Simulation summary

[LDA] manganese cobalt telluride MnCoTe₂ [P4̄m2, tetragonal], nanosheet, 1 layer (remark: doubtful): degree of spin polarisation around E_F = -10.14 %
[r2SCAN] iron cobalt phosphide Fe₃CoP₄ [Pm, monoclinic], Pt(Co), 1 in 4 (remark: doubtful: the average over energy may be far from the value at the Fermi level itself, and can even change the other way): degree of spin polarisation around E_F = 10.35 %
[HSE06] EuNi3 [R-3m]: degree of spin polarisation around E_F = -37.98 %, largest atomic spin magnetic moment = 6.850 μ_B
[HISS] La2PdCu3Al4 [C222], Fe substituting for Cu (4-fold site), 1 in 9 (remark: doubtful: the run may have ended in a false, metastable or unconverged electronic or spin state): degree of spin polarisation around E_F = 0.30 %, M_tot per cell = 0.339 μ_B